{"compound": "SrPbCl2F2", "space_group": "P4mm, #99", "method": "HSE06 hybrid DFT", "net moment [μB/atom]": 0.00}
{"compound": "UNiGa5", "space_group": "P4/mmm, #123", "method": "DFT-LDA", "remark": "not the ground state", "net moment [μB/atom]": 0.07}
{"compound": "EuGa2I6", "space_group": "R3, #146", "method": "r²SCAN+rVV10", "net moment [μB/atom]": 0.78}
{"compound": "Na3CuCl6", "space_group": "R-3m, #166", "method": "r²SCAN+rVV10", "net moment [μB/atom]": 0.00}
{"compound": "Fr2NaNpCl6", "space_group": "Fm-3m, #225", "method": "r²SCAN+U", "net moment [μB/atom]": 0.40}
{"compound": "hexagonal InGaO3", "space_group": "P63/mmc, #194", "method": "HSE06 hybrid DFT", "net moment [μB/atom]": 0.00}
{"compound": "La16Co5Ir3", "space_group": "Cm", "method": "r2SCAN meta-GGA", "net moment [μB/atom]": 0.08}
{"compound": "K4PaU3O12", "space_group": "Im-3m, #229", "method": "r²SCAN+U", "net moment [μB/atom]": 0.00}
{"compound": "WTe7O24", "space_group": "R-3, #148", "method": "r2SCAN meta-GGA", "net moment [μB/atom]": 0.00}
{"compound": "ZrSn2Se4", "space_group": "Pbam, #55", "method": "r²SCAN+rVV10", "net moment [μB/atom]": 0.00}
{"compound": "Cs2InF6", "space_group": "P63mc, #186", "method": "r2SCAN meta-GGA", "net moment [μB/atom]": 0.11}
{"compound": "CsBiMoSe5", "space_group": "P3, #143", "method": "r2SCAN meta-GGA", "net moment [μB/atom]": 0.00}
{"compound": "RbMnHP3O10", "space_group": "C2, #5", "method": "r²SCAN+U", "net moment [μB/atom]": 0.25}
{"compound": "La3NiPt", "space_group": "P21/m, #11", "method": "r2SCAN meta-GGA", "net moment [μB/atom]": 0.02}
{"compound": "Ti4Pd", "space_group": "I4/mmm, #139", "method": "r2SCAN meta-GGA", "net moment [μB/atom]": 0.00}
{"compound": "Ba3NiO4", "space_group": "R-3c, #167", "method": "WC", "net moment [μB/atom]": 0.25}
{"compound": "Mg8Hg16Cd7GeS32", "space_group": "I-42m, #121", "method": "HSEsol", "net moment [μB/atom]": 0.00}
{"compound": "CdGaSbS", "space_group": "Pmn21, #31", "method": "r²SCAN+rVV10", "net moment [μB/atom]": 0.00}
{"compound": "neptunium diselenide", "space_group": "P4/nmm, #129", "method": "r2SCAN meta-GGA", "net moment [μB/atom]": 1.30}
{"compound": "NaAg2GaF6", "space_group": "P21/c", "method": "r2SCAN meta-GGA", "net moment [μB/atom]": 0.00}
{"compound": "cubic Cr3B7O13Br boracite", "method": "r2SCAN meta-GGA", "net moment [μB/atom]": 0.00}
{"compound": "HfSiTe4", "space_group": "Cmc21, #36", "method": "vdW-DF-cx", "net moment [μB/atom]": 0.00}
{"compound": "ErHfN2", "space_group": "Fd-3m, #227", "method": "r2SCAN meta-GGA", "remark": "4f moments left out", "net moment [μB/atom]": 0.00}
{"compound": "Na2Ag2MnCl6", "space_group": "C2/m, #12", "method": "r²SCAN+U+rVV10", "net moment [μB/atom]": 0.00}